At the r2SCAN level, the (2 1 0) surface plane of SrTa2O6 in P4/m shows a surface formation energy of 1.27 J/m^2.
According to HSE06+BSE, LiYS2 in R3m has a ground-state direct-exciton binding energy of 0.420 eV, an excitation energy of the lowest-lying bright excitonic state of 3.264 eV and a refractive index at λ = 589 nm from the Bethe–Salpeter equation of 2.644.
According to r2SCAN+rVV10, vacancy-ordered double perovskite Cs2SnBr6 in Fm-3m has an E_above_hull of 0.0 meV atom⁻¹, a cohesive energy of 3.01 eV/atom, a crystal density of 4.58 g/cm^3 and an E_form (SOC) of -1.456 eV/atom.
According to r2SCAN with spin–orbit coupling, Hf2Co2Cu in Immm has a local orbital moment on Hf for spin quantisation along the c axis of -0.002 Bohr magnetons, a local orbital moment on Co for spin quantisation along the c axis of 0.045 Bohr magnetons, a Hf orbital moment for magnetization along the a axis of -0.005 Bohr magnetons and a Co orbital moment for magnetization along the a axis of 0.037 Bohr magnetons.